Simulation summary

- TiFe2In (space group P4/mmm): PBEsol volume of the conventional unit cell (4 atoms) 54.10 Å³, volume per atom 13.53 Å³